When Fe2OBr4 (C2/m) is calculated with r²SCAN+U, the unit-cell volume (Z = 2) is 375.5 Å³ and the volume per atom is 26.82 Å³. We ran PBE+U on SnMn₃As₄O₁₆ (Pm) and found that its unit cell volume is 332.6 Å³, its number of formula units Z is 1 and its volume per atom is 13.86 Å³. When CuB₃SeS₃ (C2/m) is calculated with r2SCAN, the cell volume (32 atoms) is 481.0 Å³ and the volume per atom is 15.03 Å³. We ran r²SCAN+D3(BJ) on SiSSe (Cmmm) and found that its cell volume V is 296.0 Å³ and its number of atoms in the cell is 12. When Cd3GeS3Te (Amm2) is calculated with PBEsol, the unit cell volume (Z = 2) is 404.8 Å³. When TlSbO₃ (P-31c) is calculated with optB86b-vdW, the unit cell volume is 357.0 Å³ and the number of atoms in the cell is 20. When Sn₃NbS₅Se₃ (Cm) is calculated with SevenNet-0 (machine-learned potential), the conventional cell volume (24 atoms) is 605.8 Å³ and the volume per atom is 25.24 Å³. We ran r2SCAN on SnIrHf (F-43m) and found that its unit-cell volume is 253.2 Å³ and its number of atoms in the cell is 12. We ran PET-OMAD-S (machine-learned potential) on La3MoW2N6 (C2/m) and found that its volume of the unit cell (Z = 2) is 343.7 Å³. We ran Stillinger-Weber (force field) on Cd₄Te₃Se (P-43m) and found that its conventional cell volume is 258.6 Å³, its number of formula units Z is 1 and its volume per atom is 32.33 Å³. We ran r²SCAN+D4 on AsSeS (C2) and found that its cell volume V is 307.7 Å³, its number of atoms in the cell is 12 and its volume per atom is 25.64 Å³. We ran r2SCAN on AlInAuAgTh (P4/nmm) and found that its cell volume is 217.0 Å³, its number of formula units Z is 2 and its volume per atom is 21.70 Å³. When Ga₂TeS (R-3m) is calculated with PET-OMat-S (machine-learned potential), the conventional cell volume (hexagonal axes) is 267.1 Å³ and the number of formula units Z is 3. When Hf₄MgN₅ (I4/m) is calculated with PBEsol, the unit cell volume is 223.6 Å³ and the number of formula units Z is 2. We ran PBEsol on In₄Ag₃CuTe₈ (R3m) and found that its volume of the conventional unit cell (hexagonal axes, 48 atoms) is 1541 Å³ and its volume per atom is 32.11 Å³. We ran SOGGA11 on wurtzite MgSe (P6₃mc) and found that its cell volume V (Z = 2) is 109.6 Å³. We ran Stillinger-Weber (force field) on Cd6SeS2Te3 (P31m) and found that its unit cell volume is 355.9 Å³ and its number of atoms in the cell is 12. We ran r2SCAN on Pd₂Ni₂ZrHf₂P₄ (Pm) and found that its unit cell volume is 171.5 Å³ and its number of formula units Z is 1. When Sn₃Zn₄SiAs₈ (C2) is calculated with PET-OMAD-S (machine-learned potential), the volume of the conventional unit cell is 772.3 Å³ and the number of atoms in the cell is 32. We ran r2SCAN on Sn₂Au₂NbMg (I-42d) and found that its cell volume V is 523.4 Å³, its number of formula units Z is 4 and its volume per atom is 21.81 Å³. We ran LDA+U on WTiAgNaO₆ (R3) and found that its cell volume V (hexagonal axes, Z = 3) is 329.9 Å³ and its volume per atom is 11.00 Å³. We ran PBEsol on Ir₂S₃ (Pbcn) and found that its unit cell volume (20 atoms) is 309.0 Å³. When Cu₂NiCo (P4mm) is calculated with SevenNet-l3i5 (machine-learned potential), the unit cell volume (Z = 1) is 45.26 Å³. We ran SevenNet-0+D3(BJ) (machine-learned potential) on Nb₂La₂CaBa₃O₁₂ (Pm) and found that its volume of the conventional unit cell is 317.6 Å³ and its number of formula units Z is 1.